[r²SCAN] Ti₃Ca₂O₈ (space group P6₃mc, no. 186) (remark: has imaginary modes): most imaginary phonon frequency = -105 cm-1, highest phonon frequency = 731 cm-1, highest longitudinal phonon frequency at gamma = 731 cm-1
[r2SCAN+rVV10] CaSr₂AsN (space group Imma, no. 74) (remark: has imaginary modes): most imaginary phonon frequency = -44 cm-1, highest phonon frequency = 464 cm-1, highest longitudinal phonon frequency at gamma = 446 cm-1